Task: estimate the LDA result for La2ZnAl3 (R-3m).
Answer: elastic constant C33 130.0 GPa, elastic constant C44 42.30 GPa, Poisson's ratio (Hill average) 0.243, longitudinal speed of sound in a polycrystal 4.859 km/s, transverse speed of sound in a polycrystal 2.829 km/s and elastic Debye temperature 339.5 K